r²SCAN predicts that Dy<sub>2</sub>NiSi<sub>2</sub> (space group C2/m, monoclinic) (remark: 4f moments left out; the magnetic order is undecided) has a magnetic moment of 0.61 μB per formula unit. r2SCAN+rVV10 gives WMo2Co2 (space group I4mm) (remark: another spin order may be lower) a magnetic moment of 2.07 μB per formula unit. DFT-LDA predicts that CrTa<sub>4</sub>NbGe<sub>6</sub> (space group P2/m, monoclinic) (remark: another spin order may be lower) has a magnetic moment of 2.74 μB per formula unit. PBEsol+SOC gives FePtO<sub>3</sub> (space group R-3, rhombohedral) (remark: not the ground state) a magnetic moment of 0.00 μB per formula unit. r²SCAN gives KAu5 (space group P6/mmm) a magnetic moment of 0.00 μB per formula unit. r²SCAN gives Ho<sub>3</sub>Tl<sub>4</sub> (space group R-3, rhombohedral) (remark: 4f moments left out) a magnetic moment of 0.00 μB per formula unit. GGA-PBEsol predicts that FePd (iron palladium) (space group P6<sub>3</sub>/mmc, hexagonal) (remark: another spin order may be lower) has a magnetic moment of 3.15 μB per formula unit. r2SCAN+rVV10 predicts that PaRhP (space group P6<sub>3</sub>/mmc, hexagonal) has a magnetic moment of 0.00 μB per formula unit. r²SCAN gives Ga<sub>2</sub>Ti<sub>5</sub>N<sub>3</sub> (space group R-3m, rhombohedral) a magnetic moment of 0.00 μB per formula unit. GGA-PBEsol gives TaVSe<sub>5</sub> (space group I4mm, tetragonal) a magnetic moment of 0.18 μB per formula unit. r²SCAN gives Hf<sub>2</sub>Ti<sub>3</sub>P<sub>2</sub> (space group C2/m, monoclinic) a magnetic moment of 0.00 μB per formula unit. r²SCAN gives Sr<sub>6</sub>In<sub>2</sub>N (space group Fm-3m, cubic) a magnetic moment of 2.45 μB per formula unit. r2SCAN+rVV10 gives KTaF<sub>6</sub> (potassium hexafluorotantalate) (space group P2/c, monoclinic) a magnetic moment of 0.00 μB per formula unit. r²SCAN predicts that Ni<sub>3</sub>In<sub>2</sub>Al<sub>2</sub> (space group I4/mmm, tetragonal) has a magnetic moment of 0.00 μB per formula unit. optPBE-vdW gives LaTiBN (space group P4/nmm, tetragonal) (remark: another spin order may be lower) a magnetic moment of 1.21 μB per formula unit. r2SCAN+rVV10 gives TlSbSe<sub>2</sub> (space group Fd-3m, cubic) a magnetic moment of 0.00 μB per formula unit. r²SCAN gives Li<sub>2</sub>BeCl<sub>4</sub> (space group Pmn2<sub>1</sub>, orthorhombic) a magnetic moment of 0.00 μB per formula unit. r²SCAN gives Nd<sub>2</sub>SnS<sub>5</sub> (space group Pbam, orthorhombic) (remark: 4f moments left out) a magnetic moment of 0.00 μB per formula unit. HSE predicts that CrSe (chromium(II) selenide) (space group I4/mmm, tetragonal) has a magnetic moment of 0.00 μB per formula unit. AM05 gives TiVO<sub>4</sub> (space group Cmmm, orthorhombic) a magnetic moment of 1.00 μB per formula unit. r2SCAN+rVV10 predicts that Th2OsSn (space group P21/m) has a magnetic moment of 0.00 μB per formula unit. r2SCAN+D4 gives Bi<sub>2</sub>BrCl<sub>5</sub> (space group C2/m, monoclinic) a magnetic moment of 0.00 μB per formula unit. r2SCAN+U predicts that NiCrReO6 (space group P-421m) has a magnetic moment of 0.00 μB per formula unit. r²SCAN predicts that KBe<sub>2</sub>H<sub>5</sub> (space group C2, monoclinic) has a magnetic moment of 0.00 μB per formula unit. r2SCAN+rVV10 predicts that Bi<sub>2</sub>ClF<sub>5</sub> (space group P2<sub>1</sub>/m, monoclinic) has a magnetic moment of 0.00 μB per formula unit. r²SCAN gives La<sub>3</sub>Pt<sub>8</sub>Ga<sub>3</sub> (space group C2/m, monoclinic) a magnetic moment of 0.00 μB per formula unit. r2SCAN+rVV10 gives SrPd2Bi2 (space group P4/nmm) a magnetic moment of 0.00 μB per formula unit. r²SCAN predicts that Sr<sub>2</sub>Co<sub>6</sub>Al<sub>3</sub>Ga (space group P-6m2, hexagonal) (remark: another spin order may be lower) has a magnetic moment of 7.02 μB per formula unit. r²SCAN predicts that SrRhGe<sub>2</sub> (space group Cmcm, orthorhombic) has a magnetic moment of 0.00 μB per formula unit. r²SCAN gives Cs<sub>2</sub>MoO<sub>4</sub> (dicesium molybdate) (space group Fd-3m, cubic) a magnetic moment of 0.00 μB per formula unit. r2SCAN+rVV10 gives TlGeTa<sub>2</sub>Te<sub>2</sub> (space group P6<sub>3</sub>/mmc, hexagonal) a magnetic moment of 0.00 μB per formula unit. r²SCAN predicts that RhSn<sub>2</sub> (space group Cmce, orthorhombic) has a magnetic moment of 0.00 μB per formula unit.